Simulation summary

When Pd5Au2Ga (I4/mmm) is calculated with r2SCAN meta-GGA, the bulk modulus is 172 GPa.

When BiMgNi2O6 (R3) is calculated with r2SCAN+U, the bulk modulus is 162 GPa.

When EuSnI4 (P2/c) is calculated with r2SCAN meta-GGA, the bulk modulus is 19 GPa.

We ran r2SCAN meta-GGA on LaYCo2 (Amm2) and found that its bulk modulus is 46 GPa.

When AlSeF (P-1) is calculated with rev-vdW-DF2, the bulk modulus is 26 GPa.

We ran r2SCAN+rVV10 on Hf3Te4 (C2/m) and found that its bulk modulus is 71 GPa.

We ran r2SCAN meta-GGA on Ir2ZrGe (Cmcm) and found that its bulk modulus is 222 GPa.

We ran r2SCAN+rVV10 on Ag2MgAl2Se5 (P2_1) and found that its bulk modulus is 44 GPa.